Crystal  Symmetry  Theory  Vibrational entropy at 298 K by a learned potential [J/(mol K)]
B5Ta3W2  Cmcm  a learned potential, harmonic, on a structure that the potential relaxed and DFT didn't  193